Calculations on tetragonal ScPt<sub>2</sub>Si<sub>2</sub> [No. 129] with r2SCAN meta-GGA yield an unscreened plasma energy of the conduction electrons of 4.04 eV, a lowest unscreened intraband plasma energy over electric-field directions of 3.86 eV, an energy of the lowest-lying plasmon of 19.51 eV, a solar-weighted absorptance of an optically thick sample of 48 %, a visible transmittance T<sub>vis</sub> at a film thickness of 10 nm of 29 % and a width of the hyperbolic region of 0.00 eV.

With r2SCAN meta-GGA, we obtain for cubic VSn<sub>4</sub> [No. 229] an unscreened plasma energy of the conduction electrons of 3.76 eV, an energy of the lowest-lying plasmon of 14.32 eV, a −ε<sub>1</sub>/ε<sub>2</sub> at 633 nm of 0.36, a solar-weighted absorptance of an optically thick sample of 37 %, a visible transmittance T<sub>vis</sub> at a film thickness of 10 nm of 22 % and an average interband ε₂ between 800 and 2500 nm of 45.

With r2SCAN meta-GGA, we obtain for HfZr2Pd9 [P4/mmm] an unscreened plasma energy of the conduction electrons of 2.35 eV, a lowest unscreened intraband plasma energy over electric-field directions of 2.03 eV, an energy of the lowest-lying plasmon of 9.54 eV, a solar-weighted absorptance of an optically thick sample of 44 %, a visible transmittance T<sub>vis</sub> at a film thickness of 10 nm of 8 % and a width of the hyperbolic region of 0.00 eV.

Calculations on La6AuS5 [C2/m] with r²SCAN+rVV10 yield an unscreened plasma energy of the conduction electrons of 2.27 eV, a lowest unscreened intraband plasma energy over electric-field directions of 1.96 eV, an energy of the lowest-lying plasmon of 11.84 eV, a −ε<sub>1</sub>/ε<sub>2</sub> at 633 nm of 0.99, a solar-weighted absorptance of an optically thick sample of 46 % and a visible transmittance T<sub>vis</sub> at a film thickness of 10 nm of 72 %.

With r2SCAN meta-GGA, we obtain for monoclinic HfZnGa [No. 12] an unscreened plasma energy of the conduction electrons of 3.92 eV, a lowest unscreened intraband plasma energy over electric-field directions of 2.99 eV, an energy of the lowest-lying plasmon of 16.06 eV, a solar-weighted absorptance of an optically thick sample of 48 %, a visible transmittance T<sub>vis</sub> at a film thickness of 10 nm of 24 % and a width of the hyperbolic region of 0.00 eV.

With r2SCAN meta-GGA, we obtain for Sc6As2TeS3 [C2/m] an unscreened plasma energy of the conduction electrons of 3.05 eV, a lowest unscreened intraband plasma energy over electric-field directions of 2.74 eV, an energy of the lowest-lying plasmon of 18.27 eV, a solar-weighted absorptance of an optically thick sample of 55 %, a visible transmittance T<sub>vis</sub> at a film thickness of 10 nm of 54 % and a width of the hyperbolic region of 0.00 eV.

With r2SCAN meta-GGA, we obtain for tetragonal Pd<sub>12</sub>Ga<sub>3</sub>Sb [No. 123] an unscreened plasma energy of the conduction electrons of 3.33 eV, a lowest unscreened intraband plasma energy over electric-field directions of 2.80 eV, a −ε<sub>1</sub>/ε<sub>2</sub> at 633 nm of 0.19, a solar-weighted absorptance of an optically thick sample of 37 %, a visible transmittance T<sub>vis</sub> at a film thickness of 10 nm of 15 % and a width of the hyperbolic region of 0.00 eV.

With r2SCAN meta-GGA, we obtain for monoclinic Ca<sub>2</sub>YAu<sub>6</sub> [No. 12] an unscreened plasma energy of the conduction electrons of 3.88 eV, a lowest unscreened intraband plasma energy over electric-field directions of 3.37 eV, an energy of the lowest-lying plasmon of 10.84 eV, a −ε<sub>1</sub>/ε<sub>2</sub> at 633 nm of 0.30, a solar-weighted absorptance of an optically thick sample of 41 % and a visible transmittance T<sub>vis</sub> at a film thickness of 10 nm of 33 %.

Calculations on tetragonal Fe<sub>3</sub>Co<sub>4</sub>Zn [No. 123] with r2SCAN meta-GGA yield an unscreened plasma energy of the conduction electrons of 5.85 eV, a lowest unscreened intraband plasma energy over electric-field directions of 5.77 eV, an energy of the lowest-lying plasmon of 15.57 eV, a −ε<sub>1</sub>/ε<sub>2</sub> at 633 nm of 0.09, a solar-weighted absorptance of an optically thick sample of 39 % and a visible transmittance T<sub>vis</sub> at a film thickness of 10 nm of 20 %.

With r2SCAN meta-GGA, we obtain for cubic LiSc<sub>2</sub>Ir [No. 225] an unscreened plasma energy of the conduction electrons of 4.01 eV, an energy of the lowest-lying plasmon of 11.32 eV, a solar-weighted absorptance of an optically thick sample of 52 %, a visible transmittance T<sub>vis</sub> at a film thickness of 10 nm of 34 % and an average interband ε₂ between 800 and 2500 nm of 19.

Calculations on tetragonal La<sub>3</sub>ZnGa<sub>2</sub> [No. 123] with r2SCAN meta-GGA yield an unscreened plasma energy of the conduction electrons of 3.34 eV, an energy of the lowest-lying plasmon of 12.31 eV, a −ε<sub>1</sub>/ε<sub>2</sub> at 633 nm of 0.07, a solar-weighted absorptance of an optically thick sample of 38 %, a visible transmittance T<sub>vis</sub> at a film thickness of 10 nm of 18 % and a width of the hyperbolic region of 0.00 eV.

With r²SCAN+rVV10, we obtain for tetragonal TiGeTe [No. 129] an unscreened plasma energy of the conduction electrons of 2.94 eV, a lowest unscreened intraband plasma energy over electric-field directions of 1.13 eV, an energy of the lowest-lying plasmon of 18.05 eV, a solar-weighted absorptance of an optically thick sample of 53 %, a visible transmittance T<sub>vis</sub> at a film thickness of 10 nm of 26 % and a width of the hyperbolic region of 0.00 eV.

With r2SCAN meta-GGA, we obtain for orthorhombic Sc<sub>3</sub>RuCu<sub>2</sub> [No. 65] an unscreened plasma energy of the conduction electrons of 4.33 eV, a lowest unscreened intraband plasma energy over electric-field directions of 4.22 eV, an energy of the lowest-lying plasmon of 12.80 eV, a solar-weighted absorptance of an optically thick sample of 41 %, a visible transmittance T<sub>vis</sub> at a film thickness of 10 nm of 36 % and a width of the hyperbolic region of 0.00 eV.

With r2SCAN meta-GGA, we obtain for tetragonal Y<sub>6</sub>CuAl<sub>2</sub> [No. 136] an unscreened plasma energy of the conduction electrons of 1.89 eV, a lowest unscreened intraband plasma energy over electric-field directions of 1.44 eV, an energy of the lowest-lying plasmon of 12.51 eV, a −ε<sub>1</sub>/ε<sub>2</sub> at 633 nm of 0.13, a solar-weighted absorptance of an optically thick sample of 43 % and a visible transmittance T<sub>vis</sub> at a film thickness of 10 nm of 30 %.

Calculations on monoclinic Zr<sub>3</sub>Cu<sub>4</sub>Ga<sub>2</sub> [No. 12] with r2SCAN meta-GGA yield an unscreened plasma energy of the conduction electrons of 3.13 eV, a lowest unscreened intraband plasma energy over electric-field directions of 2.59 eV, an energy of the lowest-lying plasmon of 14.30 eV, a −ε<sub>1</sub>/ε<sub>2</sub> at 633 nm of 0.12, a solar-weighted absorptance of an optically thick sample of 45 % and a visible transmittance T<sub>vis</sub> at a film thickness of 10 nm of 31 %.

Calculations on ZrTaTe4 [C2/m] with r²SCAN+rVV10 yield an unscreened plasma energy of the conduction electrons of 3.58 eV, a lowest unscreened intraband plasma energy over electric-field directions of 1.43 eV, an energy of the lowest-lying plasmon of 17.75 eV, a solar-weighted absorptance of an optically thick sample of 57 %, a visible transmittance T<sub>vis</sub> at a film thickness of 10 nm of 56 % and a width of the hyperbolic region of 0.16 eV.